Simulation summary

A (10-10) slab of Ti₃NbN₄ (P6₃/mmc) was studied in r²SCAN, where its E_surf equals 2.0 J m⁻².
Sr2LaTaO6 (P-1) was studied in r²SCAN, where its calculated density equals 6.56 g cm⁻³ and its cohesive energy equals 6.63 eV atom⁻¹.
hcp cobalt metal (P6₃/mmc) (spin-paired calculation) was studied in r2SCAN+rVV10, where its calculated density equals 9.92 g cm⁻³, its cohesive energy equals 4.47 eV atom⁻¹ and its total density of states (TDOS) at EF equals 2.516 per eV per atom. Measurements on Co (P63/mmc) find a cohesive energy of 4.44 eV per atom (sublimation energy). Measurements on Co (ε, hexagonal, P63/mmc) find a density of 8800 kg/m³, or 8.8 g/cm³.
a tetragonal PbTiO₃(100)/BaZrO₃(110) junction was studied in r2SCAN+rVV10 with HSE06 band edges, where its VBO (PbTiO₃ relative to BaZrO₃) equals 0.652 eV and its CBO (PbTiO₃ relative to BaZrO₃) equals -1.17 eV.